Simulation summary

Task: estimate the GW (G0W0@r2SCAN) result for H2GaCl5 (space group P1, triclinic).
Answer: calculated band gap 7.9 eV

Q: What does HSE06 + spin-orbit coupling give for negative charge carriers (e⁻) in CdO (space group Fm-3m, cubic)?
A: The Seebeck coefficient at 600 K (doping 1e+18 per cm³) is -355 μV/K, the Seebeck coefficient at 600 K (doping 1e+19 per cm³) is -171 μV/K and the Seebeck coefficient at 600 K (doping 1e+20 per cm³) is -51 μV/K.

Q: What does PET-OMat-S+D3(BJ) (machine-learned potential) give for WAlO4 (space group C2/m, monoclinic) (-1% (010) biaxial strain) (remark: doubtful)?
A: The lowest optical phonon at the zone centre (negative if imaginary) is 146.5 cm⁻¹.

Task: estimate the r2SCAN + spin-orbit coupling result for LiAg3O2 (space group Ibam) (remark: The undoped crystal's own electrons and holes change the coefficient by 10 μV/K or more up to 10¹⁸ per cm³ at 900 K, and the second set's often at heavier doping and lower temperature too. Those values hang on the gap, and on giving electrons and holes the same relaxation time. r2SCAN usually makes a gap too narrow. HSE06 gives these bands a gap of 1.83 eV).
Answer: undoped conductivity over relaxation time (600 K) 0.00028 ×10¹⁸ per Ω m s and undoped conductivity over relaxation time (900 K) 0.014 ×10¹⁸ per Ω m s

Task: estimate the r2SCAN+U+rVV10 result for CoH2Br2 (space group C2/m, monoclinic).
Answer: mean Bader charge (Co) 1.14 e, mean Bader charge (H) 0.00 e and mean Bader charge (Br) -0.56 e

Task: estimate the r2SCAN result for ordered AgGa0.25Al0.75 (space group C2/m, monoclinic).
Answer: field gradient Vzz (Ga) -3.46 ×10²¹ V/m², field gradient's asymmetry (Ga) 0.86, quadrupole coupling size (Ga) 14.3 MHz and highest NQR line (Ga) 7.99 MHz

Q: What does PBEsol give for CaMn2Bi2 (space group P-3m1) (remark: not the ground state; doubtful)?
A: The magnetocrystalline anisotropy (positive for an easy axis) is -0.889 meV/atom and the magnetocrystalline anisotropy per volume (positive for an easy axis) is -5.386 MJ/m³.

Q: What does r2SCAN-L give for TaPt5 (space group P-62m, hexagonal)?
A: The density of states within about 0.2 eV of the Fermi level is 0.710 states/eV per atom.